{"formula": "Ag2AuF6", "sg": "P21/c", "xc": "r²SCAN", "cell volume V [Å³]": 270.0, "number of formula units Z": 2}
{"formula": "Bi₄Tl₃Pd₃", "sg": "I4̄3d, #220", "xc": "r²SCAN+rVV10", "cell volume V (Z = 4) [Å³]": 1002, "volume per atom [Å³]": 25.04}
{"formula": "PtVSSe₃", "sg": "Pm, #6", "xc": "r²SCAN+D3(BJ)", "cell volume V (6 atoms) [Å³]": 121.4}
{"formula": "SiGe3", "sg": "P3m1", "xc": "SevenNet-l3i5 (machine-learned potential)", "cell volume V [Å³]": 182.8, "number of formula units Z": 2, "volume per atom [Å³]": 22.85}